Computed values

formula  symmetry  case  theory  remark  energy of formation [eV per atom]  expt.
monoclinic Y₂AuZn  Pm  -  r²SCAN+SOC  doubtful: it includes the strain energy of another functional's geometry  -0.7  -
tetragonal Hg₂Ga₄GeSiP₈  P4̄2m  -  HSE06 hybrid DFT  -  -0.3  -
orthorhombic LaNiSb₃  Pbcm  -  r2SCAN meta-GGA  -  -0.7  -
monoclinic Tl₂AcS₈  C2/m  -  r²SCAN+rVV10  -  -0.6  -
tetragonal BaCu₂O₄  I4₁/a  -  r2SCAN meta-GGA  -  -1.4  -
Ba2AgAs  Fm-3m  -  r²SCAN+rVV10  -  -0.9  -
YPd3Au4  Immm  -  vdW-DF-cx  doubtful: it includes the strain energy of another functional's geometry  -0.5  -
tetragonal TiTa₂Si₂  P4/mbm  -  DFT (PBEsol)  -  -0.7  -
Li3Ta2BiO9  P-3m1  -  r2SCAN meta-GGA  -  -2.2  -
triclinic C₁₈H₁₂As₄  P1̄  -  HSE06+D3(BJ)  doubtful: it includes the strain energy of another functional's geometry  0.3  -
orthorhombic CaMg₅Ag₆  Immm  -  r2SCAN meta-GGA  -  -0.2  -
PbHg2S2O6F8  P-3  -  HSE06+D3  -  -1.5  -
monoclinic Hf₆Ti₆CuC₄N₆  Pm  -  r2SCAN meta-GGA  -  -1.3  -
tetragonal HfNb₂VC₄  I4/mmm  -  TM  doubtful: it includes the strain energy of another functional's geometry  -0.7  -
orthorhombic TaPd₅Pt₆  Immm  -  r2SCAN meta-GGA  -  -0.3  -
triclinic Cs₈Hf₅O₂H₂F₃₀  P1̄  -  r²SCAN+rVV10  -  -3.4  -
orthorhombic TaHfMo₂P₄  Amm2  -  r²SCAN+SOC  -  -0.9  -
tetragonal SrLa₂Sc₂Al₂SiO₁₂  I4₁/acd  -  HSE06 hybrid DFT  -  -3.4  -
Ti2SnO6  I41/amd  -  r²SCAN+U  -  -2.8  -
monoclinic diindium triselenide (In₂Se₃)  P2₁/m  non-spin-polarized  r²SCAN+rVV10  -  -0.7  In2Se3 (phase not stated): formation enthalpy -345.6 kJ/mol (298 K)
trigonal In₄NPAs₂  P3m1  -  HSE06 hybrid DFT  doubtful: it includes the strain energy of another functional's geometry  -0.1  -
tetragonal ZrRuNiSi₂  I4̄m2  -  r2SCAN meta-GGA  -  -0.8  -
tetragonal FrLiZnPo₂  I4̄m2  -  r²SCAN+rVV10  -  -0.8  -
monoclinic Sc₃Pd₂Ge₄  C2/m  -  r2SCAN meta-GGA  -  -0.8  -
triclinic Pt₄AsP₆N  P1  -  r2SCAN meta-GGA  -  -0.5  -
trigonal Sn₂VSe₅Te  P3m1  -  PET-OMat-S (machine-learned potential)  doubtful: it includes the strain energy of another functional's geometry  -0.3  -
triclinic Ti₄Ta₄CrMo  P1̄  -  DFT-LDA  doubtful: it includes the strain energy of another functional's geometry  0.0  -
tetragonal Li₂CaH₄  I4₁/amd  -  r2SCAN meta-GGA  -  -0.5  -
tetragonal HgCd₂  I4/mmm  -  r2SCAN meta-GGA  -  0.0  -
orthorhombic Na₄ZnWN₄  I222  -  HSE06 hybrid DFT  -  -0.3  -
HfSb2  Immm  no spin  r²SCAN+rVV10  -  -0.4  -
trigonal Ba₃ScRu₂O₉  P3̄m1  -  r2SCAN meta-GGA  -  -2.5  -